[DFT-r2SCAN] FeB-type HfSi(210) surface: adsorption energy of H by r2SCAN = -0.20 eV